Computed values

Q: What does GGA-PBEsol give for a neutral Ru-on-W antisite in WRu5Al4 (P4/mmm) (40-atom cell)?
A: The electronic density of states near the Fermi level (within about 0.4 eV) is 0.688 states/eV per atom.